Calculations on Ga6W8Mo3Te5Se6S17 in P3 with r2SCAN+rVV10 yield a cell volume V of 967.0 Å³ and a number of formula units Z of 1.
With r2SCAN, we obtain for Cu6Zn5Al in Cmmm a cell volume (24 atoms) of 300.0 Å³ and a volume per atom of 12.50 Å³.
Calculations on NaCaP in F-43m with PBEsol yield a volume of the conventional unit cell (12 atoms) of 302.7 Å³ and a volume per atom of 25.23 Å³.
Calculations on monteponite (CdO) with PET-OMAD-S (machine-learned potential) yield a volume of the unit cell (Z = 4) of 103.7 Å³ and a volume per atom of 12.96 Å³.
Calculations on BiMgO2F in P4mm with r2SCAN yield a unit cell volume (5 atoms) of 71.10 Å³.
With HSE06, we obtain for AgInTe2 in P-4m2 a volume of the conventional unit cell (4 atoms) of 136.5 Å³ and a volume per atom of 34.12 Å³.
Calculations on ScTiN2 in R-3m with r2SCAN yield a unit cell volume (hexagonal axes) of 247.9 Å³ and a number of atoms in the cell of 24.
Calculations on Ag7AuAlGeSb in Cm with PBEsol yield a volume of the unit cell (Z = 2) of 381.3 Å³.
With mBEEF, we obtain for FrTlIBr in P2/m a cell volume V of 402.8 Å³ and a number of atoms in the cell of 8.
With r2SCAN+D3(BJ), we obtain for rock salt ZnO in Fm-3m a unit cell volume (Z = 4) of 76.92 Å³.
With PBEsol, we obtain for Ba2MgCl4I2 in I4/mmm a conventional cell volume of 649.0 Å³ and a number of formula units Z of 2.
With r2SCAN, we obtain for RbBO2 in R-3c a unit cell volume (hexagonal axes, 72 atoms) of 1161 Å³.
Calculations on PtAg2NiSi4 in Pm with MACE-MPA-0 (machine-learned potential) yield a cell volume of 137.0 Å³ and a number of formula units Z of 1.
With PET-OMAD-S (machine-learned potential), we obtain for ZrPtCuAl in F-43m a cell volume V of 250.9 Å³ and a number of atoms in the cell of 16.
Calculations on Ag2SiSe3 in P21/c with PBEsol yield a volume of the conventional unit cell (24 atoms) of 558.0 Å³ and a volume per atom of 23.25 Å³.
Calculations on PtCo2Ru2Al5 in C2/m with PET-OMat-S (machine-learned potential) yield a cell volume (Z = 2) of 288.5 Å³.
Calculations on Ti4CdCu in Cmmm with PBEsol yield a cell volume (12 atoms) of 194.5 Å³.
With r2SCAN, we obtain for BaInNb2N5 in P212121 a unit cell volume (36 atoms) of 632.5 Å³.
Calculations on K4CdAs2 in R-3m with LDA yield a conventional cell volume (hexagonal axes, Z = 3) of 735.6 Å³.
Calculations on ScSi2 in Cmcm with HSE12s+SOC yield a unit cell volume of 199.6 Å³ and a number of atoms in the cell of 12.
Calculations on InAl3P4 in P-4m2 with PET-OMat-S (machine-learned potential) yield a cell volume of 177.0 Å³ and a number of formula units Z of 1.
Calculations on Cs3YNb2O8 in P-3m1 with r2SCAN yield a unit cell volume of 287.8 Å³ and a number of formula units Z of 1.
With PBE, we obtain for fcc Ga a unit cell volume of 75.96 Å³ and a number of atoms in the cell of 4.
With r2SCAN, we obtain for Zr4InSi4 in Immm a unit cell volume of 329.2 Å³ and a number of atoms in the cell of 18.
Calculations on ScSbSe in P4/nmm with N12 yield a volume of the conventional unit cell (6 atoms) of 135.6 Å³.
With CHGNet 0.3.0+D3(BJ) (machine-learned potential), we obtain for C4H8I4Sn in P-421c a unit cell volume of 614.0 Å³, a number of atoms in the cell of 34 and a volume per atom of 18.06 Å³.
With HSE06+D3, we obtain for BeSiS3 in Cmc21 a unit cell volume (40 atoms) of 690.4 Å³.
Calculations on Sr2Pt2GaAl in Ibam with r2SCAN yield a unit cell volume of 559.5 Å³ and a number of formula units Z of 4.
With PBEsol, we obtain for AlB2 in P6/mmm a unit cell volume (3 atoms) of 25.41 Å³.
Calculations on Zn2Ni3Si in R-3m with PET-OMat-S (machine-learned potential) yield a unit cell volume (hexagonal axes) of 222.8 Å³ and a number of formula units Z of 3.
Calculations on W2Mo2GeSi7 in P4mm with r2SCAN yield a volume of the conventional unit cell (12 atoms) of 163.3 Å³ and a volume per atom of 13.61 Å³.
With r2SCAN, we obtain for Sc3MoN4 in C2/m a unit cell volume of 175.2 Å³ and a number of formula units Z of 2.